DFT (r2SCAN) run on GaCa3N3 [P2_1/c, No. 14] finished: mean electron mass = 0.32 electron masses
DFT (r2SCAN) run on Y6Ru5Cu [Immm] finished: interband ε2 (0.5 eV) = 57, interband ε2 (0.75 eV) = 40, interband ε2 (1 eV) = 31, interband ε2 (1.25 eV) = 23, interband ε2 (1.5 eV) = 19, interband ε2 (2 eV) = 12
r²SCAN+U run on CrAsO4 [Pnma], (011) surface finished: surface energy = 1.24 J/m²
r²SCAN+rVV10 run on TiSi(001) [Pnma]/ZnSe(110) [F-43m] (remark: this method failed a lab check: work of separation) finished: work of separation = 0.91 J/m²
DFT (r2SCAN) run on melilite-type MgEu2Si2O7 finished: rms displacement at 298 K (O, c) = 0.086 Å, rms displacement at 298 K (O, perpendicular to c) = 0.100 Å
DFT (r2SCAN) run on AgCaF5 [P-1, No. 2] finished: field gradient Vzz (Ca) = -5.21 ×10²¹ V/m², field gradient's asymmetry (Ca) = 0.24, quadrupole coupling size (Ca) = 5.14 MHz, highest NQR line (Ca) = 1.09 MHz
r²SCAN + SOC run on Mo2CaSrO8 [I-4m2, No. 119], p-type conduction (remark: The holes are so heavy that they may hop rather than move in bands, which the calculation assumes) finished: highest power factor over relaxation time (300 K) = 23 ×10¹⁰ W/(m K² s), highest power factor over relaxation time (600 K) = 35 ×10¹⁰ W/(m K² s), highest power factor over relaxation time (900 K) = 36 ×10¹⁰ W/(m K² s)
r²SCAN+rVV10 run on C9H11NO4S [P2_1, No. 4] finished: mean electron mass = 3.50 electron masses
DFT (r2SCAN) run on MgPd3Au [C2/c] finished: field gradient Vzz (Mg) = -0.27 ×10²¹ V/m², field gradient's asymmetry (Mg) = 0.28, quadrupole coupling size (Mg) = 1.32 MHz, highest NQR line (Mg) = 0.390 MHz
hybrid DFT (HSE06) run on PbRbH2 [C2, No. 5] finished: lowest optical phonon at the zone centre (negative if imaginary) = 31.32 cm⁻¹
DFT (r2SCAN) run on HfNpCe2N4 [P2/m, No. 10] finished: net moment = 0.00 μB per atom
DFT (r2SCAN) run on CuZr4N2 [Cmcm, No. 63] finished: mean Bader charge (Zr) = 1.45 e, mean Bader charge (Cu) = -1.84 e, mean Bader charge (N) = -1.98 e
r²SCAN+U shifted to the HSE06 gap run on dicalcium ferrite [Fmmm, No. 69] finished: onset of direct absorption at 1 per μm = 3.62 eV, calculated onset above band gap = 0.63 eV, onset of direct absorption at 10 per μm = 4.19 eV, direct absorption at 589 nm = 0.00 per μm, efficiency of an ideal solar cell 0.5 μm thick by direct absorption = 0.9 %
DFT (r2SCAN) run on Na6PoO6 [R-3, No. 148] finished: energy above hull = 0.0 meV/atom, cohesive energy = 3.48 eV/atom, density = 4.16 g/cm³, formation energy with spin-orbit coupling = -1.450 eV/atom
r²SCANh run on MgCdCoAs2O8 [P1], +1.6% biaxial strain in the (001) plane, other dimensions held finished: net moment = 0.23 μB per atom
HLE17 run on Ir2SbAsS2 [P2_1, No. 4], +4.5% [100]/[010] shear strain finished: calculated smallest direct gap = 1.474 eV
DFT (r2SCAN) run on RaBa3Al8O16 [P-31m] finished: shear modulus = 44 GPa, Young's modulus = 115 GPa
DFT (r2SCAN) run on Rh4Ni3V2 [C2/m, No. 12] finished: electrons per atom (filled shells, V 3d) = 3.8, band centre from the Fermi level (filled shells, V 3d) = -2.39 eV, electrons per atom (filled shells, Ni 3d) = 8.8, band centre from the Fermi level (filled shells, Ni 3d) = -2.04 eV, electrons per atom (filled shells, Rh 4d) = 8.3, band centre from the Fermi level (filled shells, Rh 4d) = -3.23 eV
DFT (r2SCAN) run on wurtzite-derived beryllium silicon nitride finished: nearest neighbours (Si–N) = 1.73 Å, nearest neighbours (Be–N) = 1.76 Å
DFT (r2SCAN) run on Ni2BaSbAs [I4mm, No. 107] finished: plasma frequency = 4.23 eV, rms Fermi velocity = 4.69 ×10⁵ m/s, resistivity times mean free path = 13.3 ×10⁻¹⁶ Ω m², lowest plasma frequency = 2.47 eV, highest plasma frequency = 4.88 eV, resistivity times mean free path along best axis = 10.2 ×10⁻¹⁶ Ω m²
DFT (r2SCAN) run on Mg3TiPd2 [Fd-3m] finished: colour CIELAB (L*) = 83, colour CIELAB (a*) = -3, colour CIELAB (b*) = -2, colour CIELAB (C*) = 4
DFT (r2SCAN) run on AlTh [Cmcm, No. 63] finished: shear modulus = 41.4 GPa, Young's modulus = 105 GPa, Poisson ratio = 0.27, density = 7.96 g/cm³, hydrostatic bulk modulus = 74.3 GPa, universal anisotropy index = 0.91 [measured: density 8.111 g/cm³ (X-ray density)]
r²SCAN+rVV10 run on lead(II) oxide [Fmm2, No. 42] finished: electron mass (along a) = 0.37 m_e, electron mass (along c) = 0.38 m_e, electron mass (along b) = 1.1 m_e
DFT-PBEsol run on TiZnH6 [Fm-3m, No. 225] finished: volume = 11.2 Å³ per atom
rVV10 run on RuHfIBr5 [Cm, No. 8] finished: shear modulus (Hill average) = 9.05 GPa, Young's modulus (Hill average) = 23.20 GPa, highest zone-centre vibration of the computed cell = 233.8 cm⁻¹, Poisson's ratio (Hill average) = 0.281
DFT (r2SCAN) run on CoTi4Se8 [C2/m] finished: net moment = 0.11 μB per atom
MACE-MPA-0+D3(BJ) (machine-learned potential) run on V2MgCl6 [C2/m, No. 12], 2D slab, thickness of 2 layers (remark: not the ground state) finished: cleavage energy = 0.32 J/m²
DFT (r2SCAN) run on Co3Ir [Pm-3m] finished: field gradient Vzz (Co) = 0.62 ×10²¹ V/m², field gradient's asymmetry (Co) = 0.00, quadrupole coupling size (Co) = 6.30 MHz, highest NQR line (Co) = 1.35 MHz, field gradient Vzz (Ir) = 0.00 ×10²¹ V/m²
DFT (r2SCAN) run on Be9Mo2Hf [R-3m, No. 166] finished: reflectance (450 nm) = 56 %, reflectance (550 nm) = 58 %, reflectance (633 nm) = 60 %, reflectance (650 nm) = 60 %
r²SCAN+D4 run on In3Al4P4As3 [R3m], at 1 GPa finished: calculated smallest direct gap = 1.534 eV
DFT (r2SCAN) run on NpSc2Ca3N6 [C2/m, No. 12] finished: distance to the next valence band of its spin = 0.41 eV, distance to the valence top of the other spin = 0.28 eV
DFT (r2SCAN) run on FeAgCa2O3Se(102) surface [P4/nmm, No. 129], top layer a half layer of O, then Fe, a half layer of O and Ca, from the bulk band edges finished: surface electron affinity = 2.89 eV